Simulation summary

When the 121Sb Mössbauer spectrum of YSb3O9 (space group P21/m) is calculated with r²SCAN, the mean isomer shift against InSb is 8.38 mm/s.
We ran r2SCAN+rVV10 on the 121Sb Mössbauer spectrum of LiSbO2 (space group P21/c) and found that its mean isomer shift against InSb is -1.56 mm/s.
When the 121Sb Mössbauer spectrum of TaVSb4 (space group Cm) is calculated with r²SCAN, the mean isomer shift against InSb is 0.00 mm/s.
We ran r2SCAN+rVV10 on Sb-121 Mossbauer data on Sr7Sb3O2 (space group I4/mmm, #139) and found that its mean isomer shift against InSb is 1.68 mm/s.
We ran r²SCAN on Sb-121 Mossbauer data on lanthanum cobalt antimonide LaCoSb2 (space group P4/nmm, #129) and found that its mean isomer shift against InSb is 0.16 mm/s.
When the 121Sb Mössbauer spectrum of Pb4MnSb3O13 (space group Cm) is calculated with r²SCAN, the mean isomer shift against InSb is 7.97 mm/s.
We ran r2SCAN+rVV10 on Sb-121 Mossbauer data on Y4BiSb2Se (space group P2/m, #10) and found that its mean isomer shift against InSb is 1.63 mm/s.
When the 121Sb Mössbauer spectrum of Ag2Sb3S6 (space group C2/m) is calculated with r²SCAN, the mean isomer shift against InSb is -7.27 mm/s.
We ran r²SCAN on Sb-121 Mossbauer data on strontium scandium palladium antimonide Sr2ScPd4Sb3 (space group P-4m2, #115) and found that its mean isomer shift against InSb is 1.66 mm/s.
When Sb-121 Mossbauer data on Y4GeSb2Te (space group P2/m, #10) is calculated with r2SCAN+rVV10, the mean isomer shift against InSb is 1.44 mm/s.